Computed values

[DFT-r2SCAN] LiAg2PSe4 [I-4]: density-of-states mass of conduction electrons = 0.23 mₑ, effective DOS Nc (T = 300 K) = 2.7e+18 cm^-3, energy difference between the first and second conduction bands = 0.94 eV, effective mass of a hole (m*h) = 1.1 mₑ, density of states effective mass of holes = 2.6 mₑ, effective density of states in the valence band at 300 K = 1.1e+20 cm^-3
[DFT-HSE06] Cd3Zn3Se5Te [P3m1], (0001) plane strained biaxially by +1.6%: theoretical minimum direct band gap = 1.379 eV, total energy per atom referenced to zero strain = 3.628 meV per atom, mean in-plane normal stress in the tension-positive convention = 1.466 GPa
[DFT-r2SCAN] BaSbO2Cl [Cmcm]: first-order pressure coefficient of the electronic gap = 38.0 meV/GPa, theoretical band gap volume deformation potential = -1.63 eV, theoretical derivative of the smallest direct gap with respect to ln V = -1.86 eV, bulk modulus B = 42.8 GPa
[HSE06+D3] CSe2 [P42/mnm] (remark: doubtful): hole effective mass (harmonic mean over directions) = 0.930 mₑ
[r2SCAN+rVV10 with HSE06 band edges] 1L-tungsten ditelluride/1L-platinum diselenide: conduction band offset (top layer relative to the bottom layer) = 0.395 eV
[DFT-r2SCAN] Rb2TlPaF8 [I-4m2]: theoretical direct gap Eg^dir = 3.85 eV, theoretical energy gap including spin-orbit interaction = 3.57 eV
[DFT (LDA)] RbAsS2 [Cc]: wavenumber of the lowest-lying optical phonon at the Brillouin zone centre (negative if imaginary) = 37.92 1/cm
[MACE-MPA-0 (machine-learned potential)] CoAl2 [I4/mmm]: C44 = 127.1 GPa, polycrystalline Poisson's ratio ν (Hill average) = 0.327
[BEEF-vdW] Fe2Au5Si [Pbam] (remark: not the ground state): atomic volume = 16.8 Å^3/atom
[evGW0 from r2SCAN] GaAlAsP [R3m]: minimum vertical QP gap in eigenvalue-only self-consistent GW with fixed W (evGW0) = 2.50 eV
[DFT-r2SCAN] GdIrSi [Pnma]: maximum ρλ over the transport axes = 33.8 ×10⁻¹⁶ Ω m², transport spin polarization = 26 %
[r2SCAN+rVV10] Ba3SnO [P63/mmc], (10-11) surface (remark: may be polar): surface energy γ = 0.65 J/m2
[r2SCAN+rVV10] corundum-type gallium oxide (0001)–platinum(111) interface (remark: this method failed a lab check: a work of adhesion's change between two substrates): work of separation (WoS) = 1.25 J/m2, work of adhesion (limited to the metal's work of cohesion) = 1.25 J/m2, contact angle = 114 degrees
[DFT-r2SCAN] Nb2FePtSn2 [I-42d] (remark: signs depend on the cell's orientation): piezoelectric modulus d14 = 21.7 pC/N, piezoelectric modulus d36 = 34.6 pC/N
[DFT-r2SCAN] Mg4Pd5Au4 [I4/m]: shortest Mg–Pd bond length = 2.66 Å, shortest Mg–Au bond length = 2.77 Å
[DFT-r2SCAN] nickel arsenide in contact with gallium nitride (10-10): specific interfacial energy = 1.60 J/m2
[DFT-r2SCAN] SnN2 [Pa-3]: theoretical band-gap energy = 1.59 eV
[r2SCAN+rVV10 shifted to the HSE06 gap] C14H16N2O4 [Pc]: refractive index n at 589 nm for polarisation normal to (100) = 1.52, n (E ∥ b, λ = 589 nm) = 1.80, RI at 589 nm (along c) = 1.84
[PET-OMAD-S (machine-learned potential)] YTiGe [P4/nmm]: E_f = -0.76 eV/atom
[r2SCAN+D4] HfTa2Te6 [P-31m]: sliding barrier ΔE_slide = 2.22 meV/Å², interlayer slip barrier (harder-to-shear interface if there are two) = 2.22 meV/Å²
[DFT-r2SCAN] BaPd5P2 [Immm]: maximum ρλ over the transport axes = 30.8 ×10⁻¹⁶ Ω m²
[PET-OMat-S (machine-learned potential)] NaLaAuBi [F-43m]: bulk modulus = 42 GPa
[DFT-r2SCAN] LaRhGa2 [Cmmm]: bare Drude plasma energy = 4.40 eV, minimum principal-axis bare plasma energy ħω_p,min = 2.94 eV, lowest plasmon excitation energy = 13.07 eV, Q_LSP (−ε′/ε″) at 633 nm = 0.22, solar absorptance at zero transmittance = 40 %, luminous transmittance of a 10 nm thick film = 34 %
[DFT-r2SCAN] TaMoFe4 [F-43m]: interband part of Im ε(ω) at a photon energy of 0.5 eV = 81, interband part of Im ε(ω) at a photon energy of 0.75 eV = 82, interband part of Im ε(ω) at a photon energy of 1 eV = 61, interband part of Im ε(ω) at a photon energy of 1.25 eV = 42, interband part of Im ε(ω) at a photon energy of 1.5 eV = 32, interband part of Im ε(ω) at a photon energy of 2 eV = 32